DFT results

Within SevenNet-0 (machine-learned potential), Mn3W [Fm-3m] is found to have a conventional cell volume (16 atoms) of 199.1 Å³.

Cs3ScBr4Cl2 [C2/c, no. 15] was studied in DFT (PBE), where its conventional cell volume (40 atoms) equals 1875 Å³ and its volume per atom equals 46.88 Å³.